r²SCAN run on rhombohedral Li4UTi3S8 (#166) finished: unit cell volume (hexagonal axes, 48 atoms) = 840.0 Å³
r2SCAN+rVV10 run on trigonal Cd3Si13P12Cl10 (#157) finished: unit cell volume = 899.8 Å³, number of atoms in the cell = 38
N12 run on trigonal Cd4Zn2Se5Te (#156) finished: cell volume V = 329.3 Å³, number of formula units Z = 1
SevenNet-0 (machine-learned potential) run on monoclinic Ru3AgCu4 (#8) finished: cell volume V = 222.0 Å³, number of formula units Z = 2
r2SCAN+rVV10 run on KNaLuF5 (Ama2) finished: cell volume = 476.8 Å³, number of atoms in the cell = 32, volume per atom = 14.90 Å³
PET-OMAD-S (machine-learned potential) run on tetragonal CaIr2SiGe (#107) finished: unit cell volume (Z = 2) = 170.2 Å³, volume per atom = 17.02 Å³
PET-OMat-S (machine-learned potential) run on tetragonal Fe2CoNi (#123) finished: cell volume V (Z = 1) = 45.80 Å³
BEEF-vdW run on monoclinic CrMnSi2 (#4) finished: cell volume (Z = 2) = 95.68 Å³
r2SCAN+rVV10 run on cubic Pa6NCl15 (#229) finished: conventional cell volume = 1156 Å³, number of formula units Z = 2
r2SCAN+rVV10 run on orthorhombic Ga4P3N (#38) finished: volume of the unit cell (16 atoms) = 283.4 Å³
SevenNet-l3i5 (machine-learned potential) run on orthorhombic Pt5NiGe3 (#38) finished: cell volume = 275.3 Å³, number of atoms in the cell = 18
LDA run on trigonal NbTa3Co8 (#156) finished: cell volume = 143.0 Å³, number of formula units Z = 1